MGGAC run on Se2 Te1 in No. 166, free-standing 2D crystal, 3L finished: surface ionization energy = 5.87 eV
DFT (r2SCAN) run on YFe2SiC in Cmcm finished: mean Bader charge (Y) = 1.81 e, mean Bader charge (Fe) = 0.15 e, mean Bader charge (Si) = -0.59 e, mean Bader charge (C) = -1.51 e
DFT (r2SCAN) run on In3 Y5 in No. 65 finished: plasma frequency = 2.01 eV, rms Fermi velocity = 2.57 ×10⁵ m/s, resistivity times mean free path = 33.3 ×10⁻¹⁶ Ω m², lowest plasma frequency = 1.39 eV, highest plasma frequency = 2.31 eV, resistivity times mean free path along best axis = 24.7 ×10⁻¹⁶ Ω m²
RPBE run on Os3 Sm2 Zn1 in No. 194, (0001) facet finished: adsorption energy of whole N2 in RPBE = -0.40 eV
DFT (r2SCAN) run on In6 Sc1 Y1 in No. 123 finished: bulk modulus = 62 GPa
DFT-PBEsol run on Cd3 S2 Te2 Zn1 in No. 156, at a pressure of 4.5 GPa finished: lowest optical phonon at the zone centre (negative if imaginary) = 11.43 cm⁻¹
r²SCAN+rVV10 run on Ba1 O1 Sn1 Sr2 in No. 123 finished: bulk modulus = 47 GPa
DFT (r2SCAN) run on Ag4 Ba2 Ga3 Zn1 in No. 115 finished: states at the Fermi level = 0.68 per eV per atom
DFT (r2SCAN) run on C1 Hf1 Nb1 Zn1 in No. 10 finished: elastic Debye temperature = 341.7 K
DFT (r2SCAN) run on La2Sc4Si3O2 in I4/mmm finished: nearest neighbours (Sc–O) = 2.16 Å, nearest neighbours (La–O) = 2.64 Å, nearest neighbours (Sc–Si) = 2.81 Å
r²SCAN+rVV10 run on Cu2ZnGeSe4 in I-4 finished: formation energy = -0.42 eV per atom
r²SCAN with HSE06 band edges run on β-AgVO3 in No. 8, N_O center, lattice site 2a (0.43 0 0.85), host decomposition products as atomic reservoirs finished: formation energy with Fermi level at valence band top (charge -1) = 5.19 eV